When a (1 1 0)-oriented brownmillerite Sr$_{2}$MnGaO$_{5}$ surface (terminated by half a layer of Mn over SrO, from the bulk band edges) is calculated with r2SCAN+U, the surface electron affinity (EA) is 2.83 eV.

We ran r2SCAN on a sheet of WSSe (Pnma) (3 layers) and found that its surface electron affinity (EA) is 3.82 eV.

We ran HSE06 on a (1 0 0)-oriented cubic Hf3 O8 Si1 surface (#215) (terminated by 2 O over HfSi, from the bulk band edges) and found that its surface electron affinity (EA) is 2.76 eV.

We ran HSE06 on a (0 1 0)-oriented orthorhombic Ba1 F3 surface (#59) (terminated by F over BaF, from the bulk band edges) and found that its surface electron affinity (EA) is 5.52 eV.

We ran HSE06 on a (1 1 0)-oriented monoclinic Cu1 Nb1 O3 surface (#12) (terminated by O over O and Cu, from the bulk band edges) and found that its surface electron affinity (EA) is 4.38 eV.

When the (110) surface of HfMoO4 (C2/m) (ending in O over Mo, from the bulk band edges) is calculated with HSE06, the surface electron affinity (EA) is 4.45 eV.

When a (1 0 0)-oriented monoclinic Ag2 Hg1 Se2 Si1 Te2 surface (#5) (terminated by Ag over Te, from the bulk band edges) is calculated with HSE06, the surface electron affinity (EA) is 4.18 eV.

We ran r2SCAN+rVV10 on a (10-10)-oriented hexagonal antiperovskite Ba$_{3}$SbN surface (#194) (terminated by Sb over Ba, from the bulk band edges) and found that its surface electron affinity (EA) is 2.21 eV.

When a (10-10)-oriented rhabdophane-type NdPO$_{4}$ surface (terminated by 2 O over NdP, from the bulk band edges) is calculated with HSE06 (remark: 4f levels left out), the surface electron affinity (EA) is 1.59 eV.

When a (1 1 0)-oriented orthorhombic Cu2 Mg1 S2 Se2 Si1 surface (#42) (film thickness 11.0 Å) is calculated with PBEsol, the surface electron affinity (EA) is 4.42 eV.

We ran HSE06 on a (1 1 0)-oriented orthorhombic Cd2 Se1 Te2 Zn1 surface (#36) (terminated by ZnSe over CdTe, from the bulk band edges) and found that its surface electron affinity (EA) is 4.05 eV.

When the (10-1) surface of Cr(BF4)2 (C2/c) (ending in F over F and B, from the bulk band edges) is calculated with r2SCAN+U, the surface electron affinity (EA) is 4.90 eV.

When a (1 0 1)-oriented monoclinic As2 S2 Se1 surface (#14) (terminated by half a layer of As$_{2}$S$_{2}$ over AsSeS, from the bulk band edges) is calculated with HSE06, the surface electron affinity (EA) is 4.09 eV.

We ran HSE06 on a (1 0 0)-oriented orthorhombic C4 N4 Pt1 Rb2 surface (#74) (terminated by half a layer of Rb over N, from the bulk band edges) and found that its surface electron affinity (EA) is 2.04 eV.

When a (0 0 1)-oriented monoclinic MnSb$_{2}$S$_{4}$ surface (terminated by S over Sb, from the bulk band edges) is calculated with r2SCAN+rVV10, the surface electron affinity (EA) is 3.66 eV.

We ran r2SCAN on a (10-10)-oriented trigonal Ba1 Ir1 O6 Sb1 surface (#149) (terminated by BaO$_{2}$ over Ir, from the bulk band edges) and found that its surface electron affinity (EA) is 3.25 eV.

When a (11-20)-oriented rhombohedral ordered Cd$_{0.8}$Zn$_{0.2}$S$_{0.8}$Se$_{0.2}$ surface (#160) (film thickness 8.2 Å) is calculated with sX-LDA, the surface electron affinity (EA) is 4.31 eV.

We ran r2SCAN on the (101) surface of K2VO2F3 (Pnma) (ending in 2 O over K, from the bulk band edges) and found that its surface electron affinity (EA) is 3.10 eV.

When a (1 0 0)-oriented triclinic Cs(C$_{2}$HO$_{4}$)(C$_{2}$H$_{2}$O$_{4}$)·2H$_{2}$O surface (#2) (terminated by CsH (out of CsH$_{2}$) over O, from the bulk band edges) is calculated with HSE06, the surface electron affinity (EA) is 2.44 eV.

When the (10-11) surface of SrIr2P2 (P3221) (ending in half a plane of Ir over P, Ir and P, from the bulk band edges) is calculated with HSE06, the surface electron affinity (EA) is 3.68 eV.

We ran HSE06 on a (0 1 0)-oriented triclinic Cu1 F11 Na1 Zr2 surface (#2) (terminated by CuF$_{2}$ over F, from the bulk band edges) and found that its surface electron affinity (EA) is 5.11 eV.

When a neutral tin vacancy (site 1 of 4) in a sheet of ordered Mg$_{0.5}$Zn$_{0.5}$Sn$_{2}$O$_{3}$ (supercell size: 36 atoms) is calculated with r2SCAN (remark: doubtful), the electron affinity (EA) is 4.37 eV.

When a 2D form of tetragonal H4 I1 N1 (#129) (1-layer slab) is calculated with HSE06+D3, the surface electron affinity (EA) is 2.00 eV.

We ran HSE06 on a (0 0 1)-oriented monoclinic O3 S1 surface (#14) (terminated by O over O and SO, from the bulk band edges) and found that its surface electron affinity (EA) is 3.10 eV.

When the (10-10) surface of Cs3Cr2Br9 (P63/mmc) (ending in half a plane of Cs over Br, from the bulk band edges) is calculated with HSE06, the surface electron affinity (EA) is 3.55 eV.

We ran HSE06 on a (0 0 1)-oriented tetragonal As4 Ga2 Mg1 Si1 surface (#121) (terminated by half a layer of Ga over 2 As, from the bulk band edges) and found that its surface electron affinity (EA) is 3.70 eV.

We ran HSE06 on a (1 0 0)-oriented monoclinic ordered Sn$_{0.4}$Ge$_{0.2}$Si$_{0.4}$ surface (#12) (10.4 Å thick hydrogen-passivated film) and found that its surface electron affinity (EA) is 3.72 eV.

We ran r2SCAN+rVV10 on a (1 1 0)-oriented stannite Cu$_{2}$ZnSiTe$_{4}$ surface (#121) (terminated by half a layer of Cu$_{2}$Te$_{2}$ over ZnSiTe$_{2}$, from the bulk band edges) and found that its surface electron affinity (EA) is 4.42 eV.

When the (01-2) surface of C14H8N2O6U (P-1) (ending in O over H, from the bulk band edges) is calculated with HSE06, the surface electron affinity (EA) is 4.14 eV.

We ran HSE06 on a (1 1 0)-oriented wurtz-stannite Cu$_{2}$MnSiSe$_{4}$ surface (terminated by MnSe over CuSe, from the bulk band edges) and found that its surface electron affinity (EA) is 3.61 eV.

We ran r2SCAN on a (1 0 0)-oriented tetragonal Ba1 F6 Mg2 surface (#123) (terminated by BaF$_{2}$ over Mg$_{2}$F$_{4}$, from the bulk band edges) and found that its surface electron affinity (EA) is -0.75 eV.

We ran r2SCAN on a (1 1 0)-oriented NaCl-type NaH surface (terminated by half a layer of NaH over NaH, from the bulk band edges) and found that its surface electron affinity (EA) is 0.22 eV.